Formula  Space group  Theory  Remark  Energy of formation [eV per atom]  expt.
In2CuIr2FeTi2  P-4m2  DFT-r2SCAN  -  -0.41  -
Zr6Mo2TiN3  C2/m  DFT-r2SCAN  -  -0.85  -
SnNbHf  I4/mmm  N12  -  -0.42  -
BiMoO4  Cmcm  DFT-r2SCAN  -  -1.83  -
ZnSnSbP  Cc  r2SCAN+rVV10  -  -0.15  -
AlWO4  P21/c  DFT (LDA)  doubtful: it includes the strain energy of another functional's geometry  -2.75  -
ScKRbF5  Pmmm  PET-MAD-S 1.6 (machine-learned potential)  -  -3.67  -
CuAlS2  Pna21  DFT-r2SCAN  -  -0.97  -
YPd7  Fm-3m  DFT-r2SCAN  -  -0.45  -
Sn2InFeO6  R3  DFT-r2SCAN  -  -1.54  -
Li3Be2PO4F4  I-4  DFT-r2SCAN  -  -2.98  -
Li2O  Fm-3m  r2SCAN+rVV10  -  -2.01  formation enthalpy -599 kJ/mol (298 K)
CuAuSr2As2  P-6m2  DFT-PBEsol  -  -0.85  -
TiCaGe2O7  C2  DFT-r2SCAN  -  -2.55  -
ZnPtSn  F-43m  DFT-HSE06  -  -0.57  -
Ti3Ni2Pt2As4  Pm  DFT-r2SCAN  -  -0.75  -